Simulation summary

Crystal & Symmetry & Functional & Calculated minimum direct band gap [eV] \\
\hline
UB12H12 & P31c, #159 & DFT-HSE06 & 1.57 \\
lanthanum borate & P-1, #2 & DFT-r2SCAN & 5.31 \\
Mg(H2PO4)2·2H2O & P21/c & r2SCAN+rVV10 & 6.37 \\
C30H37NO6 & P1 & r2SCAN+rVV10 & 2.91 \\